At the DFT-r2SCAN level, Li$_3$Ni$_3$Sn$_2$ (space group R3m) shows a maximum ρλ over the transport axes of 23.9 ×10⁻¹⁶ Ω m². At the DFT-r2SCAN level, a Mo$_3$Co$_2$N(211) slab (space group P4$_1$32) shows a specific surface energy of 2.7 J m⁻². At the HSE06+D3 level, K3NaSn3Se8 (space group P4/nbm) shows a theoretical E$_g$^dir of 2.44 eV. According to DFT-r2SCAN, Cu$_4$CrSe$_4$ (space group I$\bar{4}$2m) has a maximum ρλ over the transport axes of 56.6 ×10⁻¹⁶ Ω m² and a spin polarization P of the electric current of 100 %. According to r2SCAN+rVV10, WMoSe4 (space group P-6m2) has a volume per atom of 21 Å3/atom. According to r2SCAN+rVV10, TlTaSe$_3$ (space group Pnma) has an electron effective mass m* of 0.61 mₑ. At the optB88-vdW level, Hf4Al (space group I4/m) shows a density of states within about 0.2 eV of the Fermi energy of 1.210 states/eV per atom. According to r2SCAN shifted to the HSE06 gap, KBa$_3$RuO$_6$ (space group R$\bar{3}$c) has an optical absorption edge at 1 μm⁻¹ (direct transitions only) of 2.90 eV, a theoretical excess of the optical onset over the energy gap of 0.02 eV, an optical absorption edge at 10 μm⁻¹ (direct transitions only) of 2.98 eV, an α$_{direct}$ at λ = 589 nm of 0.00 per μm and a limiting efficiency of a 0.5-micrometre-thick solar cell based on the direct absorption spectrum of 4.0 %. At the DFT-r2SCAN level, SnTc(PO$_4$)$_2$ (space group C2/m) shows a magnitude of the Tc spin magnetic moment with spin-orbit coupling of 1.67 μB. According to DFT-r2SCAN, Y$_2$MgCo$_2$ (space group Immm) (remark: metallic, and in good metals electrons carry most of the heat) has a B/G of 2.18, a longitudinal elastic wave velocity (v$_l$) of 4.43 km/s, a sound velocity v$_T$ (shear mode) of 2.37 km/s, an average sound velocity of 2.64 km/s, a Debye temp. of 289 K and a κ$_{min}$ of 0.69 W/m·K. At the DFT-r2SCAN level, SrZn$_2$AsN (space group Cmcm) shows a total (electronic + ionic) dielectric constant of 52. According to DFT-r2SCAN, YbAlB$_4$ (space group Cmmm) has an imaginary part of the interband dielectric function at 3 eV of 9.1 and an imaginary part of the interband dielectric function at 5 eV of 8.6.